[r2SCAN] rhombohedral Nb₇Rh (R-3m): occupation n_4d per Nb atom = 4.2, barycentre of the filled part of the Nb 4d band referenced to the Fermi energy = -1.86 eV, occupation n_4d per Rh atom = 8.1, barycentre of the filled part of the Rh 4d band referenced to the Fermi energy = -3.08 eV
[PBEsol] orthorhombic NbMoCu₃Al₃ (Pmm2): calculated band-gap energy = 0.0 eV
[r2SCAN] orthorhombic Ba₃AgF₇ (Cmcm): electron effective mass along the c axis = 0.61 m₀, electron effective mass along [010] = 0.65 m₀, electron effective mass along the a axis = 0.66 m₀
[r2SCAN] rhombohedral Sc₃Zr₂N₄ (R-3m): crystal density = 5.23 g cm⁻³, formation energy with respect to competing phases = 61 meV per atom, atomisation energy per atom = 6.60 eV per atom, DOS at the Fermi level = 0.32 per eV per atom
[r²SCAN+U] triclinic NaCrHf₂F₁₁ (P-1): m_e* = 50.00 m₀
[HSE06 with spin–orbit coupling] rhombohedral Au₃SbS₃ (R3c), p-type conduction: thermopower S with 1e+18 carriers/cm³ at 300 K = 450 μV/K, thermopower S with 1e+19 carriers/cm³ at 300 K = 257 μV/K, thermopower S with 1e+20 carriers/cm³ at 300 K = 104 μV/K, thermopower S with 1e+21 carriers/cm³ at 300 K = 56 μV/K
[r2SCAN] tetragonal TaVSi (P4/nmm): Fermi-level DOS including spin-orbit effects = 0.50 per eV per atom, E_coh (SOC) = 6.23 eV per atom
[r²SCAN with HSE06 band edges] cubic Ga₃AlP₄ (P-43m), gallium-on-aluminum antisite, growth conditions most conducive to defect formation: formation energy E_f of the defect with charge 0 for a Fermi level at the top of the valence band = -0.02 eV
[r²SCAN+rVV10] triclinic C₆H₂₂N₄OS₃Sn (P-1): stiffness coefficient c44 = 9.6 GPa, stiffness coefficient c55 = 8.6 GPa, stiffness coefficient c66 = 8.3 GPa, stiffness coefficient c14 = -1.3 GPa, stiffness coefficient c15 = 0.4 GPa, stiffness coefficient c16 = 0.1 GPa
[HSE06] orthorhombic Sc₂ZrMoO₈(112) (Cmmm), terminated by O over 3 O, from the bulk band edges: surface ionization energy = 8.0 eV
[r2SCAN] Ta4CN3 (Pm-3m): unscreened Drude plasma frequency ħω_p = 9.65 eV, localized surface plasmon resonance quality factor −ε_1/ε_2 at 633 nm = 2.8, solar-weighted absorptance of an optically thick sample = 11 %, visible light transmittance of a 10 nm film = 31 %, average interband contribution to Im(ε) in the 800–2500 nm range = 36
[r²SCAN+rVV10] BaAgBi (P-6m2): R(450 nm) = 38 %, R(550 nm) = 49 %, R(633 nm) = 51 %, R(650 nm) = 50 %
[r2SCAN] NbMoGaC (P63mc): ε″ (interband, 0.5 eV) = 19, ε″ (interband, 0.75 eV) = 21, ε″ (interband, 1 eV) = 56, ε″ (interband, 1.25 eV) = 38, ε″ (interband, 1.5 eV) = 22, ε″ (interband, 2 eV) = 14
[HSE06] tetragonal RuIr₆Ni (P4/mmm): calculated band-gap energy = 0.0 eV
[r²SCAN+SOC] orthorhombic HfZr₂Co₃Zn₃In₃ (Imm2), (001) in-plane biaxial strain of +1.5%: E(ε) − E(0) = 2.474 meV per atom, mean biaxial stress (tension positive) = 1.687 GPa
[r²SCAN+rVV10] orthorhombic SnTe₂ (Ibam): average atomic basin volume of tin from Bader analysis = 23.9 Å^3, average atomic basin volume of tellurium from Bader analysis = 47.0 Å^3
[r2SCAN] triclinic FeNi₃Pt (P-1): stiffness coefficient c24 = -22.9 GPa, stiffness coefficient c25 = -13.3 GPa, stiffness coefficient c26 = -11.5 GPa, stiffness coefficient c34 = 10.6 GPa, stiffness coefficient c35 = 24.4 GPa, stiffness coefficient c36 = -27.2 GPa
[r²SCAN+U+rVV10] KAgMnBr5 (C2/c): V_zz at the K nucleus = 1.32 ×10²¹ V/m², asymmetry parameter of the electric field gradient at K = 0.55, K quadrupolar coupling constant C_Q (absolute value) = 1.93 MHz, highest-frequency K NQR line = 1.01 MHz, V_zz at the Ag nucleus = -6.19 ×10²¹ V/m², asymmetry parameter of the electric field gradient at Ag = 0.63
[r²SCAN+U and HSE06] trigonal Na₂BaCoV₂O₈ (P-3): highest LO frequency of the IR-active modes = 953 1/cm
[r²SCAN+rVV10] monoclinic Nb₂MoSe₂S₄ (Cm): V_zz at the Mo nucleus = -7.12 ×10²¹ V/m², asymmetry parameter of the electric field gradient at Mo = 0.01, Mo quadrupolar coupling constant C_Q (absolute value) = 3.78 MHz, highest-frequency Mo NQR line = 1.14 MHz
[r2SCAN] monoclinic CdSnZn₂Te₄ (C2/m), (010) in-plane biaxial strain of +1%: cell volume per atom = 27 Å3/atom
[r²SCAN and r²SCAN+rVV10] rhombohedral TlSmSe₂ (R-3m): electronic dielectric constant = 7.50, ionic permittivity = 13.5, refractive index n = 2.74, birefringence = 0.078, R (below E_g) = 0.216, high-frequency polarizability α_∞ = 19.3 Å³ per formula unit
[r²SCAN+rVV10] monoclinic Cu₂MgIn₂S₅(312) (Cm): surface formation energy = 0.7 J/m²
[r2SCAN] Sr2Au2Ga (C2/c): stiffness coefficient c44 = 18.7 GPa, stiffness coefficient c55 = 20.9 GPa, stiffness coefficient c66 = 15.9 GPa, stiffness coefficient c15 = -5.0 GPa, stiffness coefficient c25 = 0.2 GPa, stiffness coefficient c35 = -2.4 GPa
[r2SCAN] monoclinic Ca₄Ni₃C₅ (C2/m): Ca 3d projected DOS at the Fermi level (states/eV per Ca atom) = 0.18, Ni 3d projected DOS at the Fermi level (states/eV per Ni atom) = 0.24, C 2p projected DOS at the Fermi level (states/eV per C atom) = 0.12
[r2SCAN] tetragonal Pr₂BiO₂ (I4/mmm): NN Pr–O separation = 2.35 angstrom, NN Pr–Bi separation = 3.68 angstrom
[r2SCAN] Y6WO12 (R-3), at 300 K: heat-carrier mean free path (median) = 43 nm, median velocity of the phonons responsible for heat conduction = 3.3 km/s, median lifetime of the phonons responsible for heat conduction = 11 ps
[HSE06+D3(BJ)] orthorhombic Ga₂S₂BrI (Pmm2): calculated band-gap energy = 1.6 eV
[r²SCAN+U] AgPdCrO4 (Imma): magnetization M = 0.0 Bohr magnetons per atom
[HSE06] Li8TaNb7O24 (R3), W on Ta's site: (+/0) defect level above the top of the valence band = 4.17 eV, (+/0) defect level below the bottom of the conduction band = 0.96 eV, (0/-) defect level above the top of the valence band = 4.32 eV, (0/-) defect level below the bottom of the conduction band = 0.81 eV
[r2SCAN] tetragonal La₂IrIn₈ (P4/mmm) (remark: without LO-TO splitting): top zone-centre optical mode = 173 1/cm
[HSE06] Sr2RuAgN (P4/mmm): electronic density of states near the Fermi level (within about 0.2 eV) = 0.307 states/eV per atom, Hill shear modulus = 37.40 GPa, modulus of elasticity (Hill average) = 94.75 GPa, second-order elastic constant C11 = 102.5 GPa, second-order elastic constant C12 = 18.32 GPa, second-order elastic constant C13 = 29.59 GPa